crystal & symmetry & system & method & result \\
\hline
RhPtGa4 & I41/amd & - & r²SCAN & ΔE$_f$ -0.55 eV per atom \\
Sc2TeS & R3m & +2% biaxial strain in the (10-10) plane & r²SCAN & E$_{strained}$ − E$_{unstrained}$ 8.954 meV per atom; mean in-plane stress σ$_∥$ (positive = tensile) 3.350 GPa \\
BiCsSn & Imm2 & temperature: 300, mass of: Cs, mass: 23.0 & Boltzmann equation in r2SCAN, with Cs's mass set to 23 & average lattice thermal conductivity at 300 K (BTE, r2SCAN) with the atomic mass of one element changed 0.36 W/(m·K); lattice thermal conductivity along the most conductive direction at 300 K (BTE, r2SCAN, atomic mass of one element changed) 0.37 W/(m·K); κ$_{lat}$ along the lowest-conductivity axis (T = 300 K, BTE, r²SCAN, mass of one atomic species changed) 0.35 W/(m·K); κ$_L$,max/κ$_L$,min at 300 K (r²SCAN, BTE, mass of one element modified) 1.06; mean phonon thermal conductivity of the isotopically pure crystal at 300 K from the Boltzmann transport equation in r2SCAN, with the mass of one element altered 0.36 W/(m·K); mean fractional linewidth ⟨Γ/ω⟩ at T = 300 K from the phonon BTE (r2SCAN, one element assigned a different mass) 6.31 % \\
La2Ir4InGe3 & P-4m2 & - & r²SCAN & compression modulus 153 GPa \\